DFT results

Calculations on LaPdAlN (space group P4/nmm) with r²SCAN yield a nearest neighbours (Al–N) of 1.87 Å, a nearest neighbours (La–N) of 2.39 Å and a nearest neighbours (Pd–Al) of 2.47 Å.